First-principles data

## AlGeSc3 (#221)
GGA-PBE results
cell volume V: 126.2 Å³
number of formula units Z: 1
volume per atom: 25.25 Å³

## BiI4Te2 (#2)
DFT-LDA results
cell volume V (Z = 2): 554.0 Å³

## Br2CeH (#160)
r²SCAN+rVV10 results
cell volume V (hexagonal axes, 12 atoms): 295.8 Å³

## InNiSc3 (#194)
r2SCAN meta-GGA results
cell volume V (Z = 2): 212.4 Å³

## Ru2Y3Zn (#123)
r2SCAN meta-GGA results
cell volume V: 124.0 Å³
number of atoms in the cell: 6
volume per atom: 20.67 Å³

## Sb2Se3 (#62)
PET-MAD-S 1.6+D3(BJ) (machine-learned potential) results
cell volume V: 557.6 Å³
number of atoms in the cell: 20

## N4Rb2TiW (#82)
MACE-MPA-0 (machine-learned potential) results
cell volume V: 305.4 Å³
number of atoms in the cell: 16
volume per atom: 19.09 Å³

## NNb2 (#164)
PET-OMat-S (machine-learned potential) results
cell volume V: 41.94 Å³
number of atoms in the cell: 3

## CNNb2 (#164)
PET-OMat-S (machine-learned potential) results
cell volume V (Z = 3): 133.7 Å³

## YSc4GaN6 (P-3m1)
r²SCAN-L results
cell volume V: 138.9 Å³
number of atoms in the cell: 12
volume per atom: 11.58 Å³

## CaN4Ti3 (#194)
r2SCAN meta-GGA results
cell volume V: 166.4 Å³
number of formula units Z: 2

## NiSb4SnZr10 (#97)
GGA-PBE results
cell volume V (Z = 2): 692.2 Å³